Computed values

- MgZnSe2 (Pmn21): WC ΔH_mix relative to MgSe (P42/mnm) and ZnSe (P42/mnm) 12.73 meV/atom